First-principles data

With DFT (r2SCAN), we obtain for In3GaP4 [P-43m] a static relative permittivity of 12.5.